When GdIrSn [P-62m] is calculated with PBE, the bulk modulus B is 115 GPa.
When YCo3 [Cmcm] is calculated with r²SCAN, the theoretical density is 6.99 g/cm^3, the cohesive energy is 4.62 eV/atom and the N(EF) is 0.858 per eV per atom.
We ran r²SCAN on NaAgO [P4_2/ncm] and found that its heat of formation is -0.87 eV/atom.
When PbF2 [Fm-3m] is calculated with r2SCAN+rVV10, the frequency of the lowest-lying optic mode at the zone centre is 115 cm⁻¹, the wavenumber of the highest vibrational mode at the Brillouin zone center with TO–LO splitting is 333 cm⁻¹ and the minimum eigenvalue of the static dielectric tensor is 26.89.